DFT results

We ran DD-RSH-CAM on the Hᵢ defect in ordered CdTe₀.₅Se₀.₅ in I4̄2d and found that its transition level ε(+1/−1) measured from the VBM is 1.67 eV and its transition level ε(+1/−1) measured down from the CBM is 0.21 eV.